First-principles data

Formula & Symmetry & System & Functional & Sommerfeld coefficient γ [mJ/(mol K²)] \\
\hline
Cr2TaNbC4 & P2/m & - & PBEsol+DMFT & 55.488 \\
Nb6GaBi & Pm-3 & - & PBEsol+DMFT & 41.752 \\
YNi2Al3 & P6/mmm & - & PBEsol+DMFT & 8.070 \\
Sc3Zr2TiCo6 & Cmmm & -2.4% equibiaxial strain in (001) & PBEsol+DMFT & 46.55 \\
CaNi2AgZn2 & P-3m1 & - & PBEsol+DMFT & 7.698 \\
NbSn2(100) surface & I4/mmm & film 3.6 angstroms in thickness & PBEsol+DMFT & 17.040 \\
YNiIn5 & P4/mmm & - & PBEsol+DMFT & 9.226 \\
FeGa2Al6 & - & (10-10) slab, approximately 12 Å thick, indexed in the ordered unit cell, with In on the outermost Al sites & PBEsol+DMFT & 13.986 \\
Co3Fe & P6_3/mmc & - & PBEsol+DMFT & 53.76 \\
Pd5SnTe2 & I4/mmm & - & PBEsol+DMFT & 7.216 \\
gamma-TiAl & - & - & PBEsol+DMFT & 5.834 \\
WMoP2Br2 & P3m1 & - & PBEsol+DMFT & 0.978 \\
RhB2 & Pmmn & - & PBEsol+DMFT & 3.705 \\
Pt3Pd2Cu & P-3m1 & at 3 gigapascals & PBEsol+DMFT & 20.796 \\
BaNi & P6_3/mmc & - & PBEsol+DMFT & 3.676 \\
Sc3MoHf3N8 & R-3m & - & PBEsol+DMFT & 16.20 \\